r2SCAN gives La2ScGaO6 (space group P21/c, #14) (T/K = 600) a frequency below which heat is carried (50%) of 54 cm-1 and a frequency below which heat is carried (90%) of 213 cm-1.
r2SCAN predicts that Sc2GaGe (space group Amm2) has a volume of 19.4 Å³/atom.